Simulation summary

r2SCAN predicts that Ca3Al2As4 [C2/c, no. 15] has a hole effective mass at 3 degrees from the direction perpendicular to the ab plane of 0.18 mₑ, a hole effective mass along [010] of 0.61 mₑ and a hole effective mass m_h* at 3° from [100] of 0.82 mₑ.
r2SCAN predicts that GdGeSbO6 [P312, no. 149] has a basal-plane hole effective mass of 6.7 mₑ and a hole effective mass along the c axis of 2.5 mₑ.